{"formula": "C8H16Au2N8Ni", "sg": "No. 12", "xc": "r2SCAN+rVV10", "Ni atomic magnetic moment μ(Ni) [Bohr magnetons]": 1.61}
{"formula": "CsCrPuS3", "sg": "No. 63", "xc": "r2SCAN+rVV10", "Cr atomic magnetic moment μ(Cr) [Bohr magnetons]": 3.31, "Pu atomic magnetic moment μ(Pu) [Bohr magnetons]": 4.68}
{"formula": "CeIn2", "sg": "No. 74", "xc": "r²SCAN", "Ce atomic magnetic moment μ(Ce) [Bohr magnetons]": 1.22}
{"formula": "KGaPaBr6", "sg": "P-31c", "xc": "r2SCAN+rVV10", "Pa atomic magnetic moment μ(Pa) [Bohr magnetons]": 0.97}
{"formula": "CaSc2VO6", "sg": "No. 1", "xc": "r2SCAN+U", "V atomic magnetic moment μ(V) [Bohr magnetons]": 0.78}
{"formula": "Ni2CoMn3(PO4)6", "sg": "No. 1", "xc": "r2SCAN+U", "Co atomic magnetic moment μ(Co) [Bohr magnetons]": -3.04}
{"formula": "U2PtAl3", "sg": "No. 194", "xc": "r²SCAN", "U atomic magnetic moment μ(U) [Bohr magnetons]": 1.70}
{"formula": "CuMgRhO4", "sg": "No. 74", "xc": "r²SCAN", "Cu atomic magnetic moment μ(Cu) [Bohr magnetons]": 0.95, "Rh atomic magnetic moment μ(Rh) [Bohr magnetons]": 0.18}
{"formula": "Gd2YMg3Rh2Cu", "sg": "No. 38", "xc": "r²SCAN", "Gd atomic magnetic moment μ(Gd) [Bohr magnetons]": 7.14, "Y atomic magnetic moment μ(Y) [Bohr magnetons]": 0.04, "Rh atomic magnetic moment μ(Rh) [Bohr magnetons]": -0.07}
{"formula": "HfVB4", "sg": "No. 71", "xc": "r²SCAN", "Hf atomic magnetic moment μ(Hf) [Bohr magnetons]": -0.03, "V atomic magnetic moment μ(V) [Bohr magnetons]": 0.70}
{"formula": "CaMn3V4O12", "sg": "No. 204", "xc": "r²SCAN", "Mn atomic magnetic moment μ(Mn) [Bohr magnetons]": 3.54, "V atomic magnetic moment μ(V) [Bohr magnetons]": 1.26}
{"formula": "C6H18O6P3RuS6", "sg": "No. 15", "xc": "r2SCAN+rVV10", "Ru atomic magnetic moment μ(Ru) [Bohr magnetons]": 0.68}